compound & space group & method & remark & result \\
\hline
CrCo$_3$ & #194 & DFT-PBEsol & doubtful & total magnetic moment per formula unit 0.89 μB \\
TiTa$_2$Be$_2$ & #127 & DFT-r2SCAN & - & net magnetic moment 0.00 μB per formula unit \\